tetragonal Al5Ta3W2 in #123
functional: MACE-MPA-0 (machine-learned potential)
unit-cell volume: 161.5 Å³
number of formula units Z: 1

monoclinic Br6Cs2InLu in #14
functional: PBE
unit cell volume: 826.8 Å³
number of formula units Z: 2